Calculated properties

[DFT (r2SCAN)] Re3Tm2Si4 [P2_1/c]: cell volume V = 283.7 Å³, number of atoms in the cell = 18
[SOGGA] Zn2MgS2Se [I-4m2]: unit-cell volume (12 atoms) = 254.0 Å³
[DFT (r2SCAN)] ScZr3Sb2 [P-4m2]: cell volume (6 atoms) = 135.1 Å³
[PET-OMat-S (machine-learned potential)] WNb [Fd-3m]: conventional cell volume = 273.2 Å³, number of formula units Z = 8